* orthorhombic intermetallic CaLaSn₂ (space group No. 38): r²SCAN unit-cell volume (Z = 2) 250.0 Å³
* V3Ni (space group Pm-3n): SG4 unit-cell volume 98.52 Å³, number of atoms in the cell 8, volume per atom 12.31 Å³
* rhombohedral lithium magnesium hydride (LiMgH₃) (space group No. 161): GGA-PBEsol unit-cell volume (hexagonal axes, 30 atoms) 277.0 Å³
* Co3ZnAl4 (space group P4/mmm): r²SCAN unit-cell volume 97.84 Å³, number of atoms in the cell 8, volume per atom 12.23 Å³
* tetragonal AgAlGeSe₄ (space group No. 82): r²SCAN unit-cell volume 356.3 Å³, number of atoms in the cell 14, volume per atom 25.45 Å³
* monoclinic calcium lanthanum indium telluride (Ca₂LaInTe₄) (space group No. 10): r2SCAN+rVV10 unit-cell volume (8 atoms) 271.4 Å³, volume per atom 33.93 Å³
* PbSnSeTe (space group Pmm2): PET-OMAD-S (machine-learned potential) unit-cell volume (Z = 2) 238.9 Å³
* tetragonal MnCrAsO₆ (space group No. 113): PBE+U unit-cell volume 178.9 Å³, number of formula units Z 2
* orthorhombic intermetallic Fe₄Ni₃Pt₂ (space group No. 44): GGA-PBEsol unit-cell volume 215.8 Å³, number of formula units Z 2
* rhombohedral In₂B₃P₄As (space group No. 160): r²SCAN unit-cell volume (hexagonal axes) 515.1 Å³, number of atoms in the cell 30
* triclinic ordered InAs₀.₆P₀.₂Sb₀.₂ (space group No. 1): GGA-PBEsol unit-cell volume 286.0 Å³, number of atoms in the cell 10
* tetragonal ordered SrZr₀.₅Ti₀.₅O₃ (space group No. 87): LDA unit-cell volume 248.7 Å³, number of atoms in the cell 20, volume per atom 12.43 Å³